First-principles data

Compound, Space group, Method, Result
monoclinic SnGe₂SiSe₄S₄, "P2, No. 3", HSE06 hybrid DFT, shear modulus (VRH average) 13.18 GPa; Young's modulus (Voigt–Reuss–Hill average) 32.15 GPa; mixing enthalpy with respect to P2 SnGe₂SiSe₈ and P2 SnGe₂SiS₈ 5.221 meV per atom; νH 0.220; longitudinal sound velocity vl (polycrystalline) 3.140 km s⁻¹; isotropic aggregate VS 1.882 km s⁻¹
CoCd2, Fddd, PET-OMat-S (machine-learned potential), shear modulus (VRH average) 24.97 GPa; Young's modulus (Voigt–Reuss–Hill average) 67.00 GPa; νH 0.342; longitudinal sound velocity vl (polycrystalline) 3.471 km s⁻¹; isotropic aggregate VS 1.703 km s⁻¹; ΘD (elastic) 216.3 K